DFT results

We ran DFT-r2SCAN on Sc2TeO6 (scandium tellurate) (P321) and found that its E_ST (electron) is 0.56 eV, its energy of the self-trapped electron level below the conduction band edge is 1.88 eV and its small electron polaron binding energy on a metal or metalloid site is 0.56 eV.